zinc metasilicate [Ibam, orthorhombic], Ni on the Si site, 1/8 substitution by AM05 → net spin magnetic moment per cell 4 μB, largest on-site spin moment 1.995 μB
BeS2 [P-42_1m, tetragonal] by HSE06 → electronic dielectric constant 3.79, frequency of the lowest Γ-point optical mode 184 1/cm, maximum phonon frequency ω_max at Γ (with NAC) 643 1/cm
BaHf(PO4)2 [P-3] by r2SCAN → formation energy relative to the convex hull 0.0 meV per atom, energy of cohesion 6.26 eV atom⁻¹, density 4.83 g cm⁻³, ΔE_f with SOC -3.099 eV atom⁻¹
Mn2GeSe4 [Pnma, orthorhombic] by r2SCAN → one-dimensional r.m.s. amplitude of vibration of manganese atoms at 0 K 0.054 Å, one-dimensional r.m.s. amplitude of vibration of germanium atoms at 0 K 0.042 Å, one-dimensional r.m.s. amplitude of vibration of selenium atoms at 0 K 0.044 Å
PdSb2S4 [P2_1/c, monoclinic] by r2SCAN+rVV10 → formation energy relative to the convex hull 0.0 meV per atom, energy of cohesion 3.55 eV atom⁻¹, density 4.89 g cm⁻³, ΔE_f with SOC -0.355 eV atom⁻¹
Li8NpSe6 [R-3] by r2SCAN → magnitude of m_s(Np) with SOC 2.89 μB
Ba2TaN3 [C2/c], at 600 K by r2SCAN → 50% thermal conductivity accumulation frequency at 100 nm grain size 47 1/cm, 90% thermal conductivity accumulation frequency at 100 nm grain size 713 1/cm
beta-trisilicon tetranitride, O-Si pair (O_i–Si_N) by r2SCAN (remark: Si_N–O_i(+1) can rearrange into a lower defect; the host may rearrange around Si_N–O_i(+1); Si_N–O_i can rearrange into a lower defect) → (+1/-1) transition level above the valence band 1.67 eV
AuIrLa3 [Pnma, orthorhombic] by r2SCAN → DOS at E_F with SOC 0.98 per eV per atom
Rb2KGaBr4 [P2/m] by r2SCAN + SOC → r2SCAN band gap with spin-orbit coupling 3.67 eV
C7H7BrSe [Pna2_1, orthorhombic] by r2SCAN+rVV10 → average Bader volume of C 10.8 Å³, average Bader volume of H 6.2 Å³, average Bader volume of Se 30.1 Å³, average Bader volume of Br 37.4 Å³
melt-quenched amorphous Ge34Se21Te45 by r2SCAN+rVV10 (remark: a learned potential made the glass; its conductivities tend to be high) → κ_min (Cahill-Pohl, 300 K) 0.27 W/mK, high-temperature minimum thermal conductivity (Cahill model) 0.27 W/mK, longitudinal acoustic (LA) sound velocity v_LA 2.34 km/s, S-wave velocity 1.27 km/s
amorphous Hf75Si17Zr8 oxide by r2SCAN+rVV10 (remark: a learned potential made the glass) → density 7.942 g cm⁻³, Young's modulus 131.331 GPa, average cation coordination number 6.040, mean nearest-neighbour bond distance 2.054 Å, energy of formation ΔE_f -3.582 eV atom⁻¹
ordered Ga0.875Al0.125Te0.375Se0.625 [P3m1, trigonal], +1.5% (0001) biaxial strain by rev-vdW-DF2 → average volume per atom 27.6 A^3/atom
AuSeO3 [P-1], at 600 K by r2SCAN+rVV10 → median phonon mean free path for heat conduction 4.7 nm, κ-weighted median phonon speed 1.7 km/s, median lifetime of heat-carrying phonons 3.3 ps
SnCuLaSe3 [P2_1/m, monoclinic] by r2SCAN+rVV10 → K/G 2.07, longitudinal speed of sound 3.52 km/s, shear wave velocity 1.91 km/s, average sound speed v_avg 2.13 km/s, θ_D 214 K, amorphous limit of the lattice thermal conductivity 0.47 W/mK
hexagonal Pd2Ge [P-62m], dilute Rh solute by r2SCAN (remark: it replaces Pd) → enthalpy of dissolution per solute atom at saturation 0.00 eV, change in volume on solute incorporation -1.2 Å³ per solute atom
cubic Na2Te(111) covered by rhombohedral Sb(0001) by r2SCAN+rVV10 (remark: this method failed a lab check: work of separation) → ideal work of separation 0.251 J/m2
C14H10F2O4S2 [P-1] by r2SCAN → electronic band gap at the r2SCAN level without SOC 2.53 eV
AlRhVHf [F-43m, cubic] by r2SCAN → net magnetization 0.75 Bohr magnetons per atom
AlCd4 [Immm, orthorhombic] by PBEsol → lowest zone-center optical phonon frequency (negative if imaginary) 45.33 1/cm
CaK4Br6 [R-3c, rhombohedral] by r2SCAN+rVV10 → EFG V_zz (Ca) -0.057 ×10²¹ V/m², η_Q(Ca) 0.00, modulus of the calcium nuclear quadrupole coupling e²Qq/h 0.057 MHz, highest Ca NQR frequency 0.012 MHz, EFG V_zz (Br) 3.33 ×10²¹ V/m², η_Q(Br) 0.75
Sr4LaMn5O15 [C2/m] by r2SCAN+U → conduction-band effective mass at 13° from the a axis 1.5 m0, effective mass of electrons in the plane perpendicular to that direction 0.14 m0
C13H13NO3 [P2_1, monoclinic] by r2SCAN+rVV10 → conduction-band effective mass 6.30 m0
NaHSeO4 [P21/c] by r2SCAN → average on-site force constant of Na 45 N/m, average on-site force constant of H 222 N/m, average on-site force constant of Se 969 N/m, average on-site force constant of O 306 N/m
Gd2CsF7 [Cmmm, orthorhombic] by r2SCAN → average Bader charge of Cs 0.94 e, average Bader charge of Gd 2.35 e, average Bader charge of F -0.81 e
Al7AgLa2 [P-4m2, tetragonal] by PBEsol → average DOS within approximately ±0.4 eV of the Fermi level 0.380 states/eV per atom
Pb2BaSb2 [R-3m, rhombohedral] by r2SCAN+rVV10 → EFG V_zz (Ba) 0.10 ×10²¹ V/m², η_Q(Ba) 0.00, modulus of the barium nuclear quadrupole coupling e²Qq/h 0.599 MHz, highest Ba NQR frequency 0.299 MHz, EFG V_zz (Pb) -2.63 ×10²¹ V/m², η_Q(Pb) 0.00
CuC3H6S3I [P-1, triclinic] by r2SCAN+rVV10 shifted to the HSE06 gap → refractive index at 589 nm for light polarized at 22° to a 1.91, refractive index for 589 nm light polarised at an angle of 42° to the b-axis 2.18, RI at 589 nm (33° from the c axis) 2.46
Na3MgAs [P4/nmm] by phonons alone in r2SCAN, at 300 K → conduction-electron mean free path at room temperature calculated with r2SCAN plus any correction for spin-orbit interaction 21.2 nm, ρ_ph(300 K) 16.28 uOhm cm
ordered ScGa0.5Al0.5 [P4/mmm, tetragonal] by r2SCAN → reflectance at 450 nm 55 %, reflectance at 550 nm 59 %, reflectance at 633 nm 60 %, reflectance at 650 nm 60 %
Ni3CdCs4F12 [R-3m, rhombohedral] by r2SCAN+U → net magnetization 0.00 Bohr magnetons per atom